First-principles data

Formula; Symmetry; Case; Theory; Remark; Result
BaBi2O4; C2/m; Sn_Bi, site 4i at 0.43 0 0.74; r2SCAN+rVV10 with HSE06 band edges; -; emission width at 300 K (hole capture at charge -1) 0.51 eV
SrIn2O4; Pnma; Mg on In's site, site 4c at 0.07 0.25 0.39; r2SCAN with HSE06 band edges; -; emission width at 300 K (electron capture at charge 0) 0.68 eV
NbO(AsO4); P4/n; Ti_Nb; r2SCAN with HSE06 band edges; further charges may be stable; emission width at 300 K (electron capture at charge 0) 0.80 eV
InAlSb2; R3m; Sb_i; r2SCAN+rVV10 with HSE06 band edges; -; emission width at 300 K (electron capture at charge 0) 0.19 eV
Sr6Y2Al4O15; C2; Mn on Y's site; r2SCAN with HSE06 band edges; -; emission width at 300 K (hole capture at charge -1) 0.74 eV
strontium hexafluorozirconate (SrZrF6); Cmme; O_F, site 8m at 0 0.08 0.15; r2SCAN with HSE06 band edges; -; emission width at 300 K (electron capture at charge 0) 0.87 eV
In(SeO3)(OH); P-1; F_O, site 2i at 0.35 0.88 0.31; r2SCAN with HSE06 band edges; further charges may be stable; emission width at 300 K (hole capture at charge 0) 0.81 eV
Sc6WO12; R-3; Cl on O's site, site 18f at 0.02 0.18 0.88; r2SCAN with HSE06 band edges; further charges may be stable; emission width at 300 K (hole capture at charge 0) 0.67 eV
Al3O3N; R-3m; Cr_Al, site 9d at 0.5 0 0.5; r2SCAN with HSE06 band edges; further charges may be stable; emission width at 300 K (electron capture at charge +1) 0.69 eV
MgCd7Te8; F-43m; Cd vacancy, site 4b at 0.5 0.5 0.5; r2SCAN+rVV10 with HSE06 band edges; further charges may be stable; emission width at 300 K (electron capture at charge -1) 0.30 eV
HP-clinoenstatite magnesium metasilicate; -; N_O, site 8f at 0.15 0.44 0.58; r2SCAN with HSE06 band edges; further charges may be stable; emission width at 300 K (electron capture at charge 0) 0.85 eV
K5Y2Si4O13F; P21/m; S_F; r2SCAN with HSE06 band edges; -; emission width at 300 K (electron capture at charge 0) 0.61 eV
Si2(CN2)N2; Aea2; interstitial Fe; DD-RSH-CAM; further charges may be stable; emission width at 300 K (hole capture at charge +1) 1.13 eV
La3CoWO6S3; P63/m; W vacancy; r2SCAN with HSE06 band edges; -; emission width at 300 K (electron capture at charge -5) 0.34 eV
Sb4(P2Se6)3; P21/c; N_Se, site 4e at 0.13 0.15 0.06; r2SCAN+rVV10 with HSE06 band edges; further charges may be stable; emission width at 300 K (electron capture at charge 0) 0.38 eV